Computed values

RbKO2 (C2/c) was studied in PET-MAD-S 1.6+D3(BJ) (machine-learned potential), where its unit-cell volume (16 atoms) equals 320.0 Å³. Ca2CuF8 (C2/m) was studied in r2SCAN, where its unit-cell volume equals 284.1 Å³ and its number of atoms in the cell equals 22.